HfPt2Au (P4/mmm) by PBEsol -> volume of the unit cell 66.10 Å³, number of formula units Z 1
HBO2 (P32) by r2SCAN+rVV10 -> volume of the unit cell (12 atoms) 79.56 Å³
GeSi2 (I41/amd) by PBEsol -> volume of the unit cell (Z = 4) 250.0 Å³
TlCu2O2 (Imma) by r2SCAN -> volume of the unit cell 300.4 Å³, number of formula units Z 4